Computed values

cation-ordered orthorhombic zinc titanium nitride by DFT-r2SCAN => powder d$_{eff}$ 24.9 pm/V, maximum SHG coefficient d for parallel pump and harmonic polarizations 43.0 pm/V, Miller's ratio 0.102 pm/V
chalcopyrite SnMgSb$_2$ by DFT-r2SCAN => powder d$_{eff}$ 217 pm/V, maximum SHG coefficient d for parallel pump and harmonic polarizations 296 pm/V, Miller's ratio 0.168 pm/V